Computed values

| Crystal | Space group | Method | Remark | Result |
|---|---|---|---|---|
| HfWO5 | Pm | DFT (PBEsol) | - | cell volume 179.6 Å³; number of atoms in the cell 14 |
| Ni₉O₁₄ | No. 2 | r2SCAN+U | - | unit cell volume (Z = 2) 469.2 Å³ |
| Ga₃InAl₂N₆ | No. 12 | DFT (PBE) | - | unit cell volume (24 atoms) 237.7 Å³ |
| NiAgFe₆ | No. 187 | EAM (force field) | - | unit cell volume (Z = 1) 101.6 Å³ |
| Ni₆PtCoSi₈ | No. 6 | GFN1-xTB (tight binding) | doubtful: it relaxed to a cell whose proportions differ from the given one's by over 8% | volume of the conventional unit cell 223.2 Å³; number of formula units Z 1 |
| LiCaIrH6 | F-43m | r2SCAN meta-GGA | - | conventional cell volume 343.4 Å³; number of formula units Z 4 |
| MnAlBSnO₆ | No. 146 | PET-OMat-S (machine-learned potential) | - | unit-cell volume (hexagonal axes, 30 atoms) 322.4 Å³; volume per atom 10.75 Å³ |
| Ge₃S₄Te₂ | No. 164 | r2SCAN+rVV10 | - | unit-cell volume 199.8 Å³; number of atoms in the cell 9 |
| Cu₂CaSeS | No. 12 | r2SCAN+rVV10 | - | unit cell volume 360.5 Å³; number of atoms in the cell 20; volume per atom 18.03 Å³ |
| In₈As₇Sb | No. 115 | DFT-LDA | - | cell volume 451.5 Å³; number of formula units Z 1 |
| ScB₄N₅ | No. 119 | HSE06 hybrid DFT | - | unit cell volume 142.8 Å³; number of formula units Z 2 |
| C₆Cl₂N₂S₄ | No. 14 | PET-MAD-S 1.6+D3(BJ) (machine-learned potential) | - | volume of the unit cell 461.0 Å³; number of atoms in the cell 28 |
| calcium selenite | No. 62 | DFT (PBE) | - | unit cell volume (20 atoms) 299.3 Å³ |
| Ga₅PdBa₃ | No. 189 | DFT (PBEsol) | - | volume of the unit cell 245.5 Å³; number of atoms in the cell 9 |
| Zr5Mn | Cmmm | r2SCAN meta-GGA | - | unit cell volume (12 atoms) 252.8 Å³; volume per atom 21.07 Å³ |
| PdSm₂O₄ | No. 14 | r2SCANh | - | unit cell volume 193.5 Å³; number of formula units Z 2 |
| cubic Laves phase LaAl2 | Fd-3m | MACE-MPA-0 (machine-learned potential) | - | cell volume 538.8 Å³; number of formula units Z 8 |
| Al₂TeO₆ | No. 136 | r2SCAN+rVV10 | - | unit-cell volume 172.1 Å³; number of atoms in the cell 18 |
| MoZrAlS₅ | No. 12 | r2SCAN+rVV10 | - | conventional cell volume (128 atoms) 2533 Å³; volume per atom 19.79 Å³ |
| GeAs2S5 | P63/mmc | r2SCAN+rVV10 | - | cell volume (Z = 2) 322.2 Å³ |
| vacancy-ordered double perovskite cesium tellurium bromide | - | r2SCAN meta-GGA | - | volume of the unit cell (Z = 4) 1354 Å³ |
| GaInNAs | No. 160 | MS2 | - | cell volume V (hexagonal axes) 225.7 Å³; number of atoms in the cell 12 |
| Cs₂TeOF₄ | No. 63 | DFT (PBE) | - | cell volume V 772.5 Å³; number of atoms in the cell 32; volume per atom 24.14 Å³ |
| CrThB₄ | No. 55 | r2SCAN meta-GGA | - | unit cell volume 258.0 Å³; number of formula units Z 4 |